calcium chromium ruthenium oxide (Ca2CrRuO6) (R-3)
functional: r2SCAN+U
volume of the unit cell (hexagonal axes): 332.4 Å³
number of formula units Z: 3

In$_2$Hf$_4$N$_3$ (R$\bar{3}$m)
functional: r2SCAN
unit cell volume (hexagonal axes): 416.9 Å³
number of formula units Z: 3
volume per atom: 15.44 Å³

Ca$_5$N$_2$Se$_2$ (C2/m)
functional: r2SCAN
cell volume V: 392.8 Å³
number of formula units Z: 2
volume per atom: 21.82 Å³

Ti3RuNiCu (P4mm)
functional: r2SCAN
conventional cell volume: 84.08 Å³
number of atoms in the cell: 6

Lu$_2$SbO$_2$ (I4/mmm)
functional: SOGGA
cell volume V: 178.9 Å³
number of atoms in the cell: 10
volume per atom: 17.89 Å³

ZrGe$_2$F$_6$ (C2/m)
functional: r2SCAN+D4
cell volume V: 286.0 Å³
number of atoms in the cell: 18

Cs2SiF6 (Fm-3m)
functional: r2SCAN
unit cell volume: 701.3 Å³
number of atoms in the cell: 36

Sc$_2$GaIn$_3$N$_6$ (Cm)
functional: PET-MAD-S 1.6+D3(BJ) (machine-learned potential)
unit cell volume (24 atoms): 275.9 Å³

Na$_4$(BH$_4$)$_3$Br (P2/c)
functional: r2SCAN+rVV10
conventional cell volume: 415.6 Å³
number of atoms in the cell: 40

Al$_3$InAs$_2$Sb$_2$ (Fmm2)
functional: PBEsol
unit cell volume: 866.6 Å³
number of formula units Z: 4

BaSrHfTiO$_6$ (P4/nmm)
functional: PBEsol
unit cell volume: 263.6 Å³
number of atoms in the cell: 20

RbRh$_2$BiSb (I4mm)
functional: r2SCAN+rVV10
cell volume: 264.0 Å³
number of atoms in the cell: 10
volume per atom: 26.40 Å³

Ni3Fe2TeO9 (P63cm)
functional: r2SCAN
unit cell volume: 305.7 Å³
number of atoms in the cell: 30

Ca$_2$MgNi$_7$B$_2$ (R$\bar{3}$m)
functional: r2SCAN
cell volume (hexagonal axes, 36 atoms): 458.6 Å³

TiNb$_2$MoN$_4$ (Pmm2)
functional: PET-OMAD-S (machine-learned potential)
volume of the conventional unit cell (8 atoms): 79.76 Å³
volume per atom: 9.970 Å³

CaAl$_2$Ge$_2$O$_8$ (P$\bar{3}$)
functional: r2SCAN
unit cell volume: 177.7 Å³
number of formula units Z: 1

Ir6ZnAl5 (Immm)
functional: r2SCAN
conventional cell volume (Z = 2): 321.6 Å³

Zr$_2$AlSi$_2$ (Immm)
functional: PBEsol
conventional cell volume: 168.9 Å³
number of atoms in the cell: 10
volume per atom: 16.89 Å³

ordered Cd$_{0.5}$Hg$_{0.5}$Se (I$\bar{4}$2d)
functional: PBEsol
unit cell volume: 458.1 Å³
number of atoms in the cell: 16

Co$_4$IrPtNi$_2$Al$_8$ (Fmm2)
functional: MACE-MPA-0 (machine-learned potential)
cell volume V: 795.0 Å³
number of atoms in the cell: 64

Sc$_3$Mo$_2$Si$_3$ (P6$_3$/mcm)
functional: r2SCAN
unit cell volume (Z = 2): 269.1 Å³
volume per atom: 16.82 Å³

CdI2-type SiS$_2$ (P$\bar{3}$m1)
functional: SevenNet-0+D3(BJ) (machine-learned potential)
cell volume V (3 atoms): 54.84 Å³

Cu$_2$P (Fm$\bar{3}$m)
functional: LDA
conventional cell volume: 153.2 Å³
number of formula units Z: 4

GeYSbS$_4$ (I$\bar{4}$m2)
functional: PET-MAD-S 1.6 (machine-learned potential)
unit cell volume: 327.8 Å³
number of atoms in the cell: 14
volume per atom: 23.41 Å³